First-principles data

DFT (r2SCAN) run on tetragonal Pr2InGe2 (P4/mbm, #127) finished: Ge quadrupolar coupling constant CQ (absolute value) = 51.4 MHz, highest nuclear quadrupole resonance frequency of germanium = 8.56 MHz
DFT (r2SCAN) run on hexagonal Sc3NiRu2In3 (P-62m, #189) finished: Ni quadrupolar coupling constant CQ (absolute value) = 15.0 MHz, highest nuclear quadrupole resonance frequency of nickel = 7.49 MHz, electric field gradient Vzz at Ru = 4.31 ×10²¹ V/m², η of the EFG at Ru = 0.00, Ru quadrupolar coupling constant CQ (absolute value) = 47.9 MHz, highest nuclear quadrupole resonance frequency of ruthenium = 14.4 MHz
r²SCAN+rVV10 run on monoclinic CsNaAgI3 (P21/m, #11) finished: Na quadrupolar coupling constant CQ (absolute value) = 0.353 MHz, highest nuclear quadrupole resonance frequency of sodium = 0.188 MHz, electric field gradient Vzz at Ag = -1.90 ×10²¹ V/m², η of the EFG at Ag = 0.77
DFT (r2SCAN) run on BaCa2Ag2Sn2 (R-3m) finished: Ca quadrupolar coupling constant CQ (absolute value) = 0.865 MHz, highest nuclear quadrupole resonance frequency of calcium = 0.185 MHz, electric field gradient Vzz at Ag = 15.5 ×10²¹ V/m², η of the EFG at Ag = 0.00, electric field gradient Vzz at Sn = -1.78 ×10²¹ V/m², η of the EFG at Sn = 0.00
DFT (r2SCAN) run on Hf2TiC3 (P-3m1) finished: Ti quadrupolar coupling constant CQ (absolute value) = 2.60 MHz, highest nuclear quadrupole resonance frequency of titanium = 0.556 MHz
r²SCAN+U+rVV10 run on rhombohedral Mg3VBr8 (R-3m, #166) finished: V quadrupolar coupling constant CQ (absolute value) = 0.068 MHz, highest nuclear quadrupole resonance frequency of vanadium = 0.015 MHz
DFT (r2SCAN) run on monoclinic BaCa3Zn (P21/m, #11) finished: Zn quadrupolar coupling constant CQ (absolute value) = 3.11 MHz, highest nuclear quadrupole resonance frequency of zinc = 0.922 MHz
DFT (r2SCAN) run on ScNiPt2 (P4/mmm) finished: Ni quadrupolar coupling constant CQ (absolute value) = 7.41 MHz, highest nuclear quadrupole resonance frequency of nickel = 3.71 MHz
DFT (r2SCAN) run on tetragonal BaMg2Zr2O7 (I4/mmm, #139) finished: Mg quadrupolar coupling constant CQ (absolute value) = 5.29 MHz, highest nuclear quadrupole resonance frequency of magnesium = 1.59 MHz, electric field gradient Vzz at Zr = 0.035 ×10²¹ V/m², η of the EFG at Zr = 0.00, Zr quadrupolar coupling constant CQ (absolute value) = 0.148 MHz, highest nuclear quadrupole resonance frequency of zirconium = 0.045 MHz
r²SCAN+rVV10 run on monoclinic SrPdZrTe3 (P21/m, #11) finished: Pd quadrupolar coupling constant CQ (absolute value) = 30.3 MHz, highest nuclear quadrupole resonance frequency of palladium = 9.05 MHz, electric field gradient Vzz at Zr = -3.27 ×10²¹ V/m², η of the EFG at Zr = 0.47, Zr quadrupolar coupling constant CQ (absolute value) = 13.9 MHz, highest nuclear quadrupole resonance frequency of zirconium = 4.01 MHz
DFT (r2SCAN) run on monoclinic ZrPd8Ga2 (C2/m, #12) finished: Ga quadrupolar coupling constant CQ (absolute value) = 18.2 MHz, highest nuclear quadrupole resonance frequency of gallium = 9.87 MHz
DFT (r2SCAN) run on cubic Sc12Ni6Bi (Im-3, #204) finished: Ni quadrupolar coupling constant CQ (absolute value) = 34.0 MHz, highest nuclear quadrupole resonance frequency of nickel = 19.1 MHz, electric field gradient Vzz at Bi = 0.00 ×10²¹ V/m²
DFT (r2SCAN) run on Sr2Ir4GaSn3 (P-4m2) finished: Ga quadrupolar coupling constant CQ (absolute value) = 3.95 MHz, highest nuclear quadrupole resonance frequency of gallium = 1.98 MHz
DFT (r2SCAN) run on triclinic KRu(PO4)2 (P-1, #2) finished: Ru quadrupolar coupling constant CQ (absolute value) = 29.5 MHz, highest nuclear quadrupole resonance frequency of ruthenium = 8.39 MHz, electric field gradient Vzz at P = -5.15 ×10²¹ V/m², η of the EFG at P = 0.18
r²SCAN+rVV10 run on rhombohedral RbGdTe2 (R-3m, #166) finished: Gd quadrupolar coupling constant CQ (absolute value) = 26.5 MHz, highest nuclear quadrupole resonance frequency of gadolinium = 13.3 MHz, electric field gradient Vzz at Te = -0.31 ×10²¹ V/m², η of the EFG at Te = 0.09
DFT (r2SCAN) run on tetragonal La2MgPd4Ge3 (P-4m2, #115) finished: Mg quadrupolar coupling constant CQ (absolute value) = 5.14 MHz, highest nuclear quadrupole resonance frequency of magnesium = 1.54 MHz
DFT (r2SCAN) run on tetragonal CrPd6Cu (P4/mmm, #123) finished: Cu quadrupolar coupling constant CQ (absolute value) = 1.42 MHz, highest nuclear quadrupole resonance frequency of copper = 0.711 MHz
DFT (r2SCAN) run on rhombohedral LaPdPtAl (R3m, #160) finished: Pd quadrupolar coupling constant CQ (absolute value) = 144 MHz, highest nuclear quadrupole resonance frequency of palladium = 43.2 MHz, electric field gradient Vzz at Al = 3.49 ×10²¹ V/m², η of the EFG at Al = 0.00, Al quadrupolar coupling constant CQ (absolute value) = 12.4 MHz, highest nuclear quadrupole resonance frequency of aluminum = 3.71 MHz
r²SCAN+rVV10 run on orthorhombic C6H8N2NiO4S (Cmcm, #63) finished: Ni quadrupolar coupling constant CQ (absolute value) = 6.36 MHz, highest nuclear quadrupole resonance frequency of nickel = 3.35 MHz, electric field gradient Vzz at S = -0.63 ×10²¹ V/m², η of the EFG at S = 0.59, S quadrupolar coupling constant CQ (absolute value) = 1.06 MHz, highest nuclear quadrupole resonance frequency of sulfur = 0.561 MHz
r²SCAN+rVV10 run on orthorhombic SrEuZnTe3 (Cmcm, #63) finished: Eu quadrupolar coupling constant CQ (absolute value) = 50.8 MHz, highest nuclear quadrupole resonance frequency of europium = 14.2 MHz, electric field gradient Vzz at Zn = -3.10 ×10²¹ V/m², η of the EFG at Zn = 0.74, Zn quadrupolar coupling constant CQ (absolute value) = 9.14 MHz, highest nuclear quadrupole resonance frequency of zinc = 2.53 MHz
r²SCAN+rVV10 run on orthorhombic Rb2Ag2HfTe4 (C222, #21) finished: Hf quadrupolar coupling constant CQ (absolute value) = 122 MHz, highest nuclear quadrupole resonance frequency of hafnium = 26.1 MHz, electric field gradient Vzz at Te = 15.2 ×10²¹ V/m², η of the EFG at Te = 0.78
DFT (r2SCAN) run on monoclinic Ti2Pd2Cu3 (C2/m, #12) finished: Pd quadrupolar coupling constant CQ (absolute value) = 54.7 MHz, highest nuclear quadrupole resonance frequency of palladium = 14.6 MHz
r²SCAN+U+rVV10 run on trigonal KNiRhBr6 (P312, #149) finished: Ni quadrupolar coupling constant CQ (absolute value) = 1.91 MHz, highest nuclear quadrupole resonance frequency of nickel = 0.953 MHz, electric field gradient Vzz at Rh = 1.13 ×10²¹ V/m², η of the EFG at Rh = 0.00, electric field gradient Vzz at Br = 33.0 ×10²¹ V/m², η of the EFG at Br = 0.92
r²SCAN+U run on Mn2Sc2O7 (Fd-3m) finished: Sc quadrupolar coupling constant CQ (absolute value) = 26.0 MHz, highest nuclear quadrupole resonance frequency of scandium = 5.58 MHz
DFT (r2SCAN) run on tetragonal Hf2Pt2InBi (I-42d, #122) finished: In quadrupolar coupling constant CQ (absolute value) = 21.4 MHz, highest nuclear quadrupole resonance frequency of indium = 3.57 MHz, electric field gradient Vzz at Bi = 5.12 ×10²¹ V/m², η of the EFG at Bi = 0.00, Bi quadrupolar coupling constant CQ (absolute value) = 52.2 MHz, highest nuclear quadrupole resonance frequency of bismuth = 8.70 MHz
DFT (r2SCAN) run on orthorhombic Mn5Al2B2 (Cmce, #64) finished: B quadrupolar coupling constant CQ (absolute value) = 0.155 MHz, highest nuclear quadrupole resonance frequency of boron = 0.078 MHz
DFT (r2SCAN) run on tetragonal BaCu8Zn4 (I4/mmm, #139) finished: Zn quadrupolar coupling constant CQ (absolute value) = 11.6 MHz, highest nuclear quadrupole resonance frequency of zinc = 3.32 MHz
r²SCAN+rVV10 run on triclinic C12H11BrN2O (P-1, #2) finished: Br quadrupolar coupling constant CQ (absolute value) = 532 MHz, highest nuclear quadrupole resonance frequency of bromine = 267 MHz
DFT (r2SCAN) run on tetragonal SrLa2MgRh (P4/mmm, #123) finished: La quadrupolar coupling constant CQ (absolute value) = 27.8 MHz, highest nuclear quadrupole resonance frequency of lanthanum = 5.79 MHz, electric field gradient Vzz at Mg = -3.30 ×10²¹ V/m², η of the EFG at Mg = 0.00, Mg quadrupolar coupling constant CQ (absolute value) = 15.9 MHz, highest nuclear quadrupole resonance frequency of magnesium = 4.77 MHz
r²SCAN+rVV10 run on monoclinic Cs3AuIBr (P21/m, #11) finished: Br quadrupolar coupling constant CQ (absolute value) = 11.2 MHz, highest nuclear quadrupole resonance frequency of bromine = 6.08 MHz
DFT (r2SCAN) run on rhombohedral Ti6ZnC (R-3, #148) finished: Zn quadrupolar coupling constant CQ (absolute value) = 1.32 MHz, highest nuclear quadrupole resonance frequency of zinc = 0.395 MHz, electric field gradient Vzz at C = -0.11 ×10²¹ V/m², η of the EFG at C = 0.00
DFT (r2SCAN) run on cubic ScMnZn4 (F-43m, #216) finished: Mn quadrupolar coupling constant CQ (absolute value) = 2.33 MHz, highest nuclear quadrupole resonance frequency of manganese = 0.700 MHz, electric field gradient Vzz at Zn = 0.19 ×10²¹ V/m², η of the EFG at Zn = 0.34, Zn quadrupolar coupling constant CQ (absolute value) = 0.558 MHz, highest nuclear quadrupole resonance frequency of zinc = 0.164 MHz